First-principles data

compound  space group  system  method  change of net moment [μB]
rhombohedral F₆NiPt  R3̄  v_Ni (q = 0) defect, Ni-rich  r²SCAN+U  -4
orthorhombic MgO₅V₂  Cmcm  Va_O (q = 0) defect, at (0, 0.04, 0.63), Wyckoff 8f, μ_O at the O-rich limit  r²SCAN+U  0.0
orthorhombic O₈V₃Zn  Iba2  Va_Zn (q = 0) defect, Zn-rich  r²SCAN+U  -4
tetragonal AlGaSe₄Sr  P4/nbm  v_Sr (q = 0) defect, Sr-rich  r²SCAN+rVV10  0.0